Calculated properties

compound & space group & case & theory & remark & result \\
\hline
amorphous Hf54Y38Al8 oxynitride with 19% N & - & - & r2SCAN+rVV10 & a learned potential made the glass & ⟨Z*⟩ of Al 2.83 e; ⟨Z*⟩ of Hf 4.58 e; ⟨Z*⟩ of N -3.01 e; ⟨Z*⟩ of O -2.48 e; ⟨Z*⟩ of Y 3.85 e \\
W2BaK2O8 & R-3m & - & HISS & - & Hill-averaged shear modulus G_H 13.01 GPa; isotropic Young's modulus in the Voigt–Reuss–Hill (VRH) scheme 34.88 GPa; C11 51.15 GPa; C12 24.71 GPa; C13 25.12 GPa; C33 83.65 GPa \\
SnMgOx glass (Sn:Mg = 76:24) & - & - & r2SCAN+rVV10 & a learned potential made the glass & density d 6.00 g/cm^3 \\
BaCr2(P2O7)2 & P-1 & at 600 K & r2SCAN+U & - & phonon thermal conductivity 2.5 W/(m K); lattice thermal conductivity without isotope scattering 2.5 W/(m K); κ_L at 100 nm grain size 2.1 W/(m K); lattice thermal diffusivity 0.92 mm²/s; C_V per unit volume 2.69 MJ/(m³ K); heat-capacity-weighted anharmonic phonon linewidth as a percentage of frequency 2.5 \\
tetragonal Cu2ZnSnSe4(001)/tetragonal BiOF(001) junction & - & - & r2SCAN+rVV10 with HSE06 band edges & - & VBM of Cu2ZnSnSe4 relative to BiOF 3.40 eV; CBM of Cu2ZnSnSe4 relative to BiOF -0.0418 eV \\
HfHg & P4/mmm & - & r2SCAN meta-GGA & - & cell volume per atom 22 Å³ per atom \\
La3VO8H3 & P21/m & - & r2SCAN+U & - & vibrational free energy at 50 K 105 meV/atom; vibrational free energy at 100 K 104 meV/atom; vibrational free energy at 200 K 94 meV/atom; vibrational free energy at 298 K 78 meV/atom; vibrational free energy at 600 K -7 meV/atom; vibrational free energy at 1000 K -172 meV/atom \\
VFeLaCaO6 & Pc & - & r2SCAN+U & - & largest spin magnetic moment in an atom-centered sphere 3.95 μ_B; mean spin splitting ⟨ΔE_s⟩ of the filled bands (topmost 1 eV) 0.014 eV; avg. spin splitting (CBM to CBM + 1 eV) 0.014 eV; relative energy of the lowest-lying non-altermagnetic spin structure (lowest altermagnet taken as zero) 3.1 meV per magnetic atom \\
Mg2CoSi2 & C2/m & - & r2SCAN meta-GGA & - & N_3d(E_F) of Co in states/(eV·Co atom) 0.66; N_3p(E_F) of Si in states/(eV·Si atom) 0.30 \\
TaRbSe2 & P-6m2 & - & r2SCAN meta-GGA & - & cell volume per atom 24 Å³ per atom \\
beta-gallium oxide & C2/m & Si–Li defect pair (Si_Ga–Li_Ga) & r2SCAN meta-GGA & - & (+/0) level relative to the valence band maximum 0.26 eV; (0/-) level relative to the valence band maximum 0.61 eV \\
L12 Pt3Co & - & (001) in-plane biaxial strain of +3% & PET-OMat-S (machine-learned potential) & - & wavenumber of the lowest-lying optical phonon at the Brillouin zone centre (negative if imaginary) 85.32 cm⁻¹ \\
Al3GaO6 & P-1 & Mg substituting for Al (Mg_Al), crystallographic site 2i, (x, y, z) = (0.32, 0.08, 0.68) & HSE06 hybrid DFT & further charges may be stable & (0/-) level relative to the valence band maximum 0.69 eV; (0/-) level's depth below the conduction band minimum 5.11 eV \\
Mg(0001) on NbC(001) (rock salt structure) & - & - & r2SCAN+rVV10 & - & W_sep 1.63 J m-2; interfacial work of adhesion (bounded above by 2γ of the metal) 1.33 J m-2; wetting angle θ 0 degrees; vertical distance across the interface 2.28 Å \\
V3RbSb5 & P6/mmm & - & r2SCAN+rVV10 & - & unscreened Drude plasma energy 2.48 eV; lowest plasmon frequency 14.33 eV; solar absorptance of an opaque sample 57 %; visible transmittance T_vis at a film thickness of 10 nm 35 %; mean interband ε″ (800–2500 nm) 17 \\
Ga4Ag4S6TeSe & P1 & - & optB88-vdW & - & CBM effective mass 0.13 mₑ \\
BiSn3Cu2Au2 & P3m1 & (11-20) facet, film 6.4 angstroms in thickness & r2SCAN meta-GGA & doubtful & DOS near E_F (about ±0.2 eV) 0.434 states/eV per atom \\
MoZnTeO6 & P21212 & (013) facet, terminated by half a layer of O over half a layer of Te, O (out of ZnO2), half a layer of O, Mo, O, O, half a layer of O, ZnO (out of ZnO2), half a layer of Te, ZnO2, half a layer of O and Mo, from the bulk band edges & HSE06 hybrid DFT & - & surface ionization energy 7.6 eV \\
Al2Ag2Sr & I4/mmm & - & DFT (PBEsol) & - & E_form -0.3 eV atom⁻¹ \\
Mg4Bi2O9 & P-3c1 & - & r2SCAN meta-GGA & - & B_0 141 GPa \\
SnPd3Sr4 & Pmm2 & - & r2SCAN meta-GGA & - & N_4d(E_F) of Sr in states/(eV·Sr atom) 0.45; N_4d(E_F) of Pd in states/(eV·Pd atom) 0.16; N_5s(E_F) of Sn in states/(eV·Sn atom) 0.018; N_5p(E_F) of Sn in states/(eV·Sn atom) 1.05 \\
InGaZnO4 (IGZO) & P2/m & vacancy–vacancy defect pair (V_O–V_In), atomically ordered alloy & r2SCAN meta-GGA & the host may rearrange around v_In–v_O(+2); a lower state of v_In–v_O(+2) may be missing & metastable (2+/+) level relative to the valence band maximum -0.28 eV \\
Ga3AlFe2 & C2 & - & DFT (PBEsol) & doubtful: the cell and its end members may not have kept one structure & ΔH_mix relative to FeAl2 (Fddd) and FeGa2 (Fddd) -8.795 meV/atom \\
SnMnBi2O6 & R3 & - & r2SCAN+U & - & average self-force constant of Bi 178 N/m; average self-force constant of Mn 135 N/m; average self-force constant of Sn 400 N/m; average self-force constant of O 152 N/m \\